Simulation summary

tetragonal PaAl4 [I4/mmm, tetragonal] by r²SCAN, harmonic -> r2SCAN first phonon gap ω_top/ω_bottom (no gap = 1) 1.22, zero-point energy (r2SCAN) 41.8 meV atom⁻¹, vibrational contribution to the entropy at 298 K using the r²SCAN functional 144.5 J/(mol K)
LiPdH [P4/mmm], element: H by r²SCAN, harmonic -> r2SCAN first phonon gap ω_top/ω_bottom (no gap = 1) 1.08, zero-point energy (r2SCAN) 70.6 meV atom⁻¹, vibrational contribution to the entropy at 298 K using the r²SCAN functional 63.3 J/(mol K), centroid of the H-projected phonon DOS calculated with r2SCAN 691 cm-1, H-sublattice mean force constant at the r2SCAN level 31 N/m, 1D u_rms(H) at 0 K (r2SCAN) 0.1647 Å